DFT results

Task: estimate the r²SCAN result for TiTaMn4 (F-43m).
Answer: electrons per atom (filled shells, Ti 3d) 2.9, band centre from the Fermi level (filled shells, Ti 3d) -1.82 eV, electrons per atom (filled shells, Ta 5d) 4.1, band centre from the Fermi level (filled shells, Ta 5d) -2.23 eV, electrons per atom (filled shells, Mn 3d) 5.8 and band centre from the Fermi level (filled shells, Mn 3d) -2.31 eV

Task: estimate the r²SCAN result for MgCuZn (P-4m2).
Answer: electrons per atom (filled shells, Cu 3d) 9.8, band centre from the Fermi level (filled shells, Cu 3d) -3.16 eV, electrons per atom (filled shells, Zn 3d) 10 and band centre from the Fermi level (filled shells, Zn 3d) -7.72 eV

Task: estimate the r2SCAN+U result for rhombohedral NdMn3V4O12 (R-3, #148).
Answer: electrons per atom (filled shells, O 2p) 5.0 and band centre from the valence band top (filled shells, O 2p) -4.65 eV

Task: estimate the r²SCAN result for monoclinic RaTi(AsO4)2 (C2/m, #12).
Answer: electrons per atom (filled shells, Ti 3d) 1.9, band centre from the valence band top (filled shells, Ti 3d) -3.32 eV, electrons per atom (filled shells, As 4s) 0.5, band centre from the valence band top (filled shells, As 4s) -8.12 eV, electrons per atom (filled shells, As 4p) 1.1 and band centre from the valence band top (filled shells, As 4p) -4.42 eV

Task: estimate the r2SCAN+rVV10 result for monoclinic C16H13N3O (Pc, #7).
Answer: electrons per atom (filled shells, C 2p) 2.8, band centre from the valence band top (filled shells, C 2p) -4.96 eV, electrons per atom (filled shells, H 1s) 0.7, band centre from the valence band top (filled shells, H 1s) -6.16 eV, electrons per atom (filled shells, O 2p) 4.7 and band centre from the valence band top (filled shells, O 2p) -3.45 eV

Q: What does r²SCAN give for Sc3NiIr2Sn3 (P-62m)?
A: The electrons per atom (filled shells, Sc 3d) is 1.9, the band centre from the Fermi level (filled shells, Sc 3d) is -2.34 eV, the electrons per atom (filled shells, Ni 3d) is 8.9, the band centre from the Fermi level (filled shells, Ni 3d) is -2.25 eV, the electrons per atom (filled shells, Ir 5d) is 8.1 and the band centre from the Fermi level (filled shells, Ir 5d) is -2.67 eV.

Task: estimate the r2SCAN+rVV10 result for Tl4GaI5 (I4).
Answer: electrons per atom (filled shells, I 5p) 5.2 and band centre from the valence band top (filled shells, I 5p) -1.97 eV

Q: What does r²SCAN give for trigonal LaYPd2Ga2 (P-3m1, #164)?
A: The electrons per atom (filled shells, La 5d) is 2.0, the band centre from the Fermi level (filled shells, La 5d) is -2.21 eV, the electrons per atom (filled shells, La 4f) is 0.2, the band centre from the Fermi level (filled shells, La 4f) is -1.53 eV, the electrons per atom (filled shells, Y 4d) is 2.0 and the band centre from the Fermi level (filled shells, Y 4d) is -2.55 eV.

Q: What does r²SCAN give for orthorhombic Zr2TaZn (Pmmm, #47)?
A: The electrons per atom (filled shells, Zr 4d) is 3.3, the band centre from the Fermi level (filled shells, Zr 4d) is -1.57 eV, the electrons per atom (filled shells, Ta 5d) is 4.0, the band centre from the Fermi level (filled shells, Ta 5d) is -1.44 eV, the electrons per atom (filled shells, Zn 3d) is 9.9 and the band centre from the Fermi level (filled shells, Zn 3d) is -7.14 eV.

Q: What does r2SCAN+rVV10 give for Sb2Te3 (C2/m)?
A: The electrons per atom (filled shells, Sb 5s) is 1.9, the band centre from the valence band top (filled shells, Sb 5s) is -8.93 eV, the electrons per atom (filled shells, Sb 5p) is 2.8, the electrons per atom (filled shells, Te 5s) is 1.9, the band centre from the valence band top (filled shells, Te 5s) is -11.07 eV and the electrons per atom (filled shells, Te 5p) is 4.2.

Task: estimate the r²SCAN result for YFe2Co9 (P4/mbm).
Answer: electrons per atom (filled shells, Y 4d) 2.4, band centre from the Fermi level (filled shells, Y 4d) -2.71 eV, electrons per atom (filled shells, Fe 3d) 6.6, band centre from the Fermi level (filled shells, Fe 3d) -3.28 eV, electrons per atom (filled shells, Co 3d) 7.8 and band centre from the Fermi level (filled shells, Co 3d) -2.85 eV

Q: What does r²SCAN give for orthorhombic CaIn4Sn (Cmcm, #63)?
A: The electrons per atom (filled shells, Sn 5p) is 2.5 and the band centre from the Fermi level (filled shells, Sn 5p) is -2.72 eV.

Task: estimate the r²SCAN result for cubic Sr4Mg6F19 (I23, #197).
Answer: electrons per atom (filled shells, F 2p) 5.8 and band centre from the Fermi level (filled shells, F 2p) -9.85 eV

Task: estimate the r²SCAN result for monoclinic KAlP2S7 (C2, #5).
Answer: electrons per atom (filled shells, K 3p) 6.0, band centre from the valence band top (filled shells, K 3p) -13.03 eV, electrons per atom (filled shells, Al 3p) 1.7, electrons per atom (filled shells, P 3p) 2.8, electrons per atom (filled shells, S 3p) 4.6 and band centre from the valence band top (filled shells, S 3p) -2.27 eV

Task: estimate the r²SCAN result for orthorhombic Nb14RhSn (Cmmm, #65).
Answer: electrons per atom (filled shells, Sn 5p) 2.8 and band centre from the Fermi level (filled shells, Sn 5p) -3.43 eV

Q: What does r2SCAN+rVV10 give for monoclinic C10H14 (P2_1/c, #14)?
A: The electrons per atom (filled shells, C 2p) is 3.2, the band centre from the valence band top (filled shells, C 2p) is -4.75 eV, the electrons per atom (filled shells, H 1s) is 0.7 and the band centre from the valence band top (filled shells, H 1s) is -5.03 eV.